Simulation summary

DFT (r2SCAN) predicts that Tl2Cr3Se6 in C2/m has a zz component of the Tl electric-field-gradient tensor in its principal axis system of -11.7 ×10²¹ V/m² and an EFG asymmetry (Tl) of 0.16.

DFT (r2SCAN) predicts that amorphous Fe68B25Sc7 (remark: a learned potential made the glass) has a mass per unit volume of 6.68 g/cm^3.

DFT (r2SCAN) predicts that strontium nitride in R-3 has a G of 24.3 GPa, a Young's modulus of 62.1 GPa, a Poisson's ratio of 0.28, a theoretical density of 4.05 g/cm^3, a bulk modulus under hydrostatic loading of 46.0 GPa and a universal anisotropy factor AU of 0.28.

DFT (r2SCAN) gives Ba3Ge4P6 in P21/m a bulk modulus K of 50 GPa.

HSE06+BSE predicts that strontium titanate in P2_1/m (+3% uniaxial strain along [001]) has a lowest direct exciton binding energy of 1.801 eV, a lowest dipole-allowed exciton energy of 4.310 eV and a n at 589 nm including e–h interaction of 1.944. Experiment gives unstrained SrTiO3 (Pm-3m) a refractive index of 2.409 (single crystal, at 589 nm, Verneuil boule).

DFT (r2SCAN) gives Ag5AsO6 in C2/m an absorption cross section per unit volume of a small sphere in water from 400 to 700 nm of 17 μm²/μm³ and an absorption cross section per unit volume of a small sphere in water from 700 to 1350 nm of 17 μm²/μm³.

DFT-PBEsol predicts that Zr2W3N5 in P-6m2 has an E_form of -0.90 eV/atom.

r2SCAN+U gives Na2CuCl4 in C2/m an E_form of -1.50 eV/atom.

r2SCAN with spin–orbit coupling gives TlCuZrS3 in Cmcm (remark: The undoped crystal's own electrons and holes change the coefficient by 10 μV/K or more up to 10¹⁹ per cm³ at 900 K, and the second set's often at heavier doping and lower temperature too. Those values hang on the gap, and on giving electrons and holes the same relaxation time. r2SCAN usually makes a gap too narrow) an undoped conductivity σ divided by scattering time τ at 600 K of 0.0020 ×10¹⁸ per Ω m s and an undoped conductivity σ divided by scattering time τ at 900 K of 0.059 ×10¹⁸ per Ω m s.

r2SCAN on a learned potential's paths predicts that migration of the N vacancy in Ti7NbN8 in Fm-3m (path: the easiest) has a migration energy ΔEm of 3.12 eV.

DD-RSH-CAM predicts that V_{Te} in GaTeCl in Pnnm (remark: further charges may be stable) has a (+2/0) level relative to the valence band maximum of 1.27 eV, a (+2/0) level's depth below the conduction band minimum of 2.33 eV, a (0/-2) level relative to the valence band maximum of 2.79 eV and a (0/-2) level's depth below the conduction band minimum of 0.81 eV.

DFT (r2SCAN) gives Ba2MgZn4Si3 in P-4m2 a G of 40.4 GPa, a Young's modulus of 98.5 GPa, a Poisson's ratio of 0.22, a theoretical density of 5.01 g/cm^3, a bulk modulus under hydrostatic loading of 58.4 GPa and a universal anisotropy factor AU of 0.20.

hybrid DFT (HSE06) gives Nb on Zr's site in ZrGeO4 in I41/a a (+1/0) level relative to the valence band maximum of 3.38 eV and a (+1/0) level's depth below the conduction band minimum of 2.40 eV.

DFT (r2SCAN) predicts that LaFeSi in P4/nmm has a d(log moment)/d(log volume) of 0.69 and a bulk modulus under hydrostatic loading of 61.5 GPa.

DFT (r2SCAN) predicts that Co3Pt in C2/m has an E_form of -0.03 eV/atom.

DFT-PBEsol predicts that LaCoH5 in Immm (at 6 GPa) has a D(E) averaged from about 0.2 eV below to about 0.2 eV above EF of 0.110 states/eV per atom.